We ran DFT-r2SCAN on Ni₃HfSi₄ (Pm, No. 6) and found that its enthalpy of formation is -0.4 eV per atom. We ran DFT-r2SCAN on NdOHSe (P2₁/m, No. 11) and found that its enthalpy of formation is -2.2 eV per atom. We ran OFR2 on AuGeSb (P2₁3, No. 198) and found that its enthalpy of formation is 0.0 eV per atom. When lead(II) chromate (Pnma, No. 62) is calculated with DFT-r2SCAN, the enthalpy of formation is -1.7 eV per atom. In experiments on PbCrO4 (P21/c), the formation enthalpy is -931 kJ/mol (298 K). We ran DFT (LDA) on InGe (Fd3̄m, No. 227) and found that its enthalpy of formation is 0.2 eV per atom. We ran DFT-r2SCAN on aluminium diboride (R3̄m, No. 166) and found that its enthalpy of formation is 0.1 eV per atom. Experiment gives AlB2 (P6/mmm) a formation enthalpy of -16 kcal/mol (298 K). When AlTbSi₂ (P3̄m1, No. 164) is calculated with DFT-r2SCAN, the enthalpy of formation is -0.5 eV per atom. We ran DFT-r2SCAN on RhNiTa (P6₃/mmc, No. 194) and found that its enthalpy of formation is -0.4 eV per atom. We ran HSEsol on In₃₁PTe₃₂S₁₆ (Cm, No. 8) and found that its enthalpy of formation is -0.4 eV per atom. When ordered CdS₀.₇₅Se₀.₂₅ (Pc, No. 7) is calculated with PET-OMat-S (machine-learned potential), the enthalpy of formation is -0.6 eV per atom. When Rh₁₂Ni₃Cr (P4/mmm, No. 123) is calculated with DFT-r2SCAN, the enthalpy of formation is 0.0 eV per atom. When Ni₅MgAsP (C2/c, No. 15) is calculated with DFT-r2SCAN, the enthalpy of formation is -0.4 eV per atom. We ran DFT-r2SCAN on Pt₄Sc₇La₃ (C2/m, No. 12) and found that its enthalpy of formation is -0.8 eV per atom. We ran DFT-r2SCAN on Pd₃Mg₂Si (Cmmm, No. 65) and found that its enthalpy of formation is -0.7 eV per atom. We ran DFT-r2SCAN on Ca₅GeP₂ (I4̄m2, No. 119) and found that its enthalpy of formation is -1.0 eV per atom. When InScS₂ (R3̄m, No. 166) is calculated with DFT-r2SCAN, the enthalpy of formation is -1.5 eV per atom. We ran MACE-MPA-0 (machine-learned potential) on MnCoP (P4/nmm) and found that its enthalpy of formation is -0.6 eV per atom. When HgNa₂F₆ (Fm3̄m, No. 225) is calculated with DFT (LDA), the enthalpy of formation is -1.7 eV per atom. When Al₂Sr₅F₁₆ (Ccce, No. 68) is calculated with DFT-r2SCAN, the enthalpy of formation is -4.1 eV per atom. When FeNi₄Li₃O₈ (P1̄, No. 2) is calculated with r²SCAN+U, the enthalpy of formation is -1.5 eV per atom. When SnAu₂K₂S₄ (P1̄, No. 2) is calculated with r²SCAN, corrected for spin-orbit coupling, the enthalpy of formation is -0.8 eV per atom. We ran r²SCAN+U+rVV10 on VMg₂I₆ (P3̄1m, No. 162) and found that its enthalpy of formation is -1.1 eV per atom. We ran PET-OMat-S (machine-learned potential) on SnLaSe (P4/nmm, No. 129) and found that its enthalpy of formation is -1.4 eV per atom. We ran DFT-r2SCAN on NiPt₂Co (P2/m, No. 10) and found that its enthalpy of formation is -0.1 eV per atom.